Simulation summary

Within DFT-HSE06, Au5Ag4In2 (space group Pbam) is found to have a density of states within about 0.4 eV of the Fermi level of 0.216 states/eV per atom. Within optB88-vdW, Sr substituting for Ba in BaMg5Al2 (space group Immm) (25% Sr) is found to have a density of states within about 0.4 eV of the Fermi level of 0.382 states/eV per atom. Within r2SCAN+SOC, a neutral hydrogen interstitial (Hᵢ) in triclinic BaAg₁₀Zn₂ (space group P1̄) (26-atom simulation cell) is found to have a density of states within about 0.4 eV of the Fermi level of 0.292 states/eV per atom. Within sX-LDA, tetragonal Ba₂PdCuN (space group P4/mmm) is found to have a density of states within about 0.4 eV of the Fermi level of 0.176 states/eV per atom. Within DFT (LDA), orthorhombic Ti₃CoIr₂Al₆ (space group Cmmm) is found to have a density of states within about 0.4 eV of the Fermi level of 0.677 states/eV per atom. Within DFT-HSE06, silver substituting for gold (Ag_Au) (next to 2 Au and 10 Cu) in orthorhombic Au₃Cu₁₃ (space group Amm2) (1 in every 6 substituted) is found to have a density of states within about 0.4 eV of the Fermi level of 0.231 states/eV per atom. rhombohedral Nb₃Mo₃PtAl (space group R3) was studied in rev-vdW-DF2, where its density of states within about 0.4 eV of the Fermi level equals 1.054 states/eV per atom. A neutral Ni-on-Hf antisite in Hf3Rh3Ni2B (space group P-62m) (27-atom cell) was studied in r2SCAN+rVV10, where its density of states within about 0.4 eV of the Fermi level equals 0.459 states/eV per atom.